Simulation summary

## orthorhombic Au2Rh2Ac3 (Cmmm)
r2SCAN results
logarithmic mean energy of the phonons that couple in r2SCAN: 6.7 meV
London penetration depth without defects in r2SCAN: 66 nm
coherence length without defects in r2SCAN: 300 nm
spread of the superconducting gap over the Fermi surface in r2SCAN: 85 %
product of λ and the phonons' mean square energy: 42 meV²

## orthorhombic AlCdZr3 (Cmmm)
r2SCAN results
logarithmic mean energy of the phonons that couple in r2SCAN: 11.5 meV
London penetration depth without defects in r2SCAN: 93 nm
coherence length without defects: 47 nm
spread of the superconducting gap over the Fermi surface in r2SCAN: 140 %
product of λ and the phonons' mean square energy in r2SCAN: 188 meV²

## tetragonal TcTi2B2 (P4/mbm)
r2SCAN results
logarithmic mean energy of the phonons that couple in r2SCAN: 38.3 meV
product of λ and the phonons' mean square energy in r2SCAN: 405 meV²

## cubic Pb4AuNi3Zr4 (P-43m)
r2SCAN results
logarithmic mean energy of the phonons that couple in r2SCAN: 16.7 meV
product of λ and the phonons' mean square energy: 55 meV²

## cubic ordered Ba0.5Sr0.25Ca0.25 (Fm-3m)
r2SCAN results
logarithmic mean energy of the phonons that couple in r2SCAN: 4.3 meV
product of λ and the phonons' mean square energy in r2SCAN: 17 meV²

## tetragonal InTh2 (I4/mcm)
r2SCAN results
logarithmic mean energy of the phonons that couple in r2SCAN: 7.7 meV
London penetration depth without defects in r2SCAN: 68 nm
coherence length without defects in r2SCAN: 1946 nm
product of λ and the phonons' mean square energy: 34 meV²

## tetragonal PbPt5Si (P4/mmm)
r2SCAN results
logarithmic mean energy of the phonons that couple in r2SCAN: 9.5 meV
product of λ and the phonons' mean square energy: 32 meV²